Simulation summary

Compound & Space group & System & Functional & Remark & Result & expt. \\
\hline
GdRu$_{2}$B$_{2}$ & Fddd, no. 70 & - & DFT (r2SCAN) & - & rms displacement along one axis at 0 K (Gd) 0.036 Å; rms displacement along one axis at 0 K (Ru) 0.034 Å; rms displacement along one axis at 0 K (B) 0.060 Å & - \\
wurtzite-derived Zn$_{2}$PN$_{3}$ & - & - & DFT (r2SCAN) & - & thermal expansion at 300 K (a) 5.6 ppm/K; thermal expansion at 300 K (b) 6.9 ppm/K; thermal expansion at 300 K (c) 2.9 ppm/K & - \\
C14H12F2MnO6 & P21/c & - & r²SCAN+rVV10 & - & formation energy -0.59 eV/atom & - \\
Zn$_{3}$PdAg & C2/c, no. 15 & - & hybrid DFT (HSE06) & - & formation energy -0.31 eV/atom & - \\
RhZn5 & Immm & (103) surface, ending in RhZn5 over RhZn5 & DFT (r2SCAN) & - & outer atoms move out from slab middle (Rh) -0.24 Å & - \\
Ca10Rh4O & P-1 & no spin & DFT (r2SCAN) & - & density 3.63 g/cm³; cohesive energy 3.70 eV/atom; states at Fermi level 0.356 per eV per atom & - \\
Sr$_{4}$AgZn$_{2}$ & I4/mmm, no. 139 & - & DFT (r2SCAN) & - & plasma frequency 3.33 eV; rms Fermi velocity 4.82 ×10⁵ m/s; resistivity times mean free path 23.3 ×10⁻¹⁶ Ω m²; lowest plasma frequency 3.24 eV; highest plasma frequency 3.50 eV; resistivity times mean free path along best axis 22.9 ×10⁻¹⁶ Ω m² & - \\
CsTmCdTe3 & Cmcm & - & hybrid DFT (HSE06) & 4f levels left out & theoretical band gap 2.28 eV & band gap = 2.01 eV (orthorhombic) \\